{"compound": "AlPaCl8", "space_group": "No. 82", "system": "substitutional S impurity at the Cl site (SCl)", "method": "r2SCAN+rVV10, against HSE06's band edges", "donor ionisation energy (EC − ED) [eV]": 2.21, "acceptor CTL w.r.t. VBM [eV]": 2.37, "deepest defect energy level (above the VBM or below the CBM, whichever is closer) [eV]": 1.75, "classical capture barrier [eV]": 0.70}
{"compound": "Hf6NiSn2", "space_group": "No. 189", "method": "r²SCAN", "number of electrons in occupied 5p states per Sn atom": 3.0, "centre of gravity of the occupied Sn 5p states with respect to the Fermi energy [eV]": -3.03}
{"compound": "Hf2TiPd4Sb4", "space_group": "No. 121", "method": "r²SCAN", "mean Bader charge on hafnium atoms [e]": 1.74, "mean Bader charge on titanium atoms [e]": 1.50, "mean Bader charge on palladium atoms [e]": -1.04, "mean Bader charge on antimony atoms [e]": -0.21}
{"compound": "BaTe4O9", "space_group": "No. 15", "method": "r²SCAN", "EFG Vzz (Ba) [×10²¹ V/m²]": -6.19, "Ba quadrupolar asymmetry parameter ηQ": 0.51, "magnitude of CQ(Ba) [MHz]": 35.3, "highest pure quadrupole resonance frequency of barium [MHz]": 18.4}
{"compound": "Fr3Hg2F7", "space_group": "No. 139", "method": "HSE", "calculated energy band gap [eV]": 3.00}
{"compound": "Cs2InBiIBr5", "space_group": "No. 1", "method": "GGA-PBEsol", "volume per atom [Å³ per atom]": 40.6}
{"compound": "CaNiAgGe", "space_group": "No. 129", "system": "(100)-oriented surface, 7.9 Å thick", "method": "MS-B86bl", "density of states N(E) averaged over approximately EF ± 0.2 eV [states/eV per atom]": 0.393}
{"compound": "Y3O3S", "space_group": "No. 148", "system": "free carriers (electrons)", "method": "r2SCAN + spin-orbit coupling", "remark": "The undoped crystal's own electrons and holes change the coefficient by 10 μV/K or more up to 10¹⁸ per cm³ at 900 K, and the second set's often at heavier doping and lower temperature too. Those values hang on the gap, and on giving electrons and holes the same relaxation time. r2SCAN usually makes a gap too narrow. HSE06 gives these bands a gap of 1.39 eV", "peak relaxation-time-normalized power factor at 300 K [×10¹⁰ W/(m K² s)]": 6.6, "peak relaxation-time-normalized power factor at 600 K [×10¹⁰ W/(m K² s)]": 18, "peak relaxation-time-normalized power factor at 900 K [×10¹⁰ W/(m K² s)]": 30}
{"compound": "HfSiO4", "space_group": "I41/amd", "system": "La on Hf's site next to Si on Hf's site", "method": "HSE", "remark": "the host may rearrange around La_Hf–Si_Hf(+1)", "(2+/1+) thermodynamic transition level above the valence band edge [eV]": 0.13, "(2+/1+) thermodynamic transition level below the conduction band edge [eV]": 7.11, "(1+/0) thermodynamic transition level above the valence band edge [eV]": 0.76, "(1+/0) thermodynamic transition level below the conduction band edge [eV]": 6.48}
{"compound": "NiSn4", "space_group": "No. 70", "method": "r²SCAN", "formation energy from the elements [eV per atom]": 0.02}
{"compound": "B2 TiOs", "space_group": "No. 221", "method": "r²SCAN", "electron-phonon interaction constant λel-ph": 0.09, "percentage of the electron-phonon coupling constant λ from the three lowest branches [%]": 33, "Tc [K]": 0.00, "superconducting critical temperature Tc (anisotropic calculation) [K]": 0.00, "renormalized Sommerfeld coefficient γ0(1 + λep) [mJ/(K² mol of formula units)]": 0.84, "DOS at EF summed over both spin channels [per eV per atom]": 0.16, "expt.": "superconducting temperature = 0.46 K (B2)"}
{"compound": "CsMgPO4 (cesium magnesium phosphate)", "space_group": "No. 62", "method": "r²SCAN", "remark": "has imaginary modes", "most negative phonon frequency [1/cm]": -45, "highest phonon frequency ω_max [1/cm]": 1183, "highest zone-center longitudinal optical phonon frequency [1/cm]": 1183}